First-principles data

Compound & Symmetry & Case & Functional & r2SCAN E$_{ads}$(H$_{2}$O, molecular) [eV] \\
\hline
Fe3Co & P4/mmm & (100) surface & r2SCAN & -0.45 \\
Sc2ZrN3 & Immm & (103) surface & r2SCAN & -0.65 \\
Ni$_{2}$Zn$_{3}$Si & Fd$\bar{3}$m & (100) slab & r2SCAN & -0.56 \\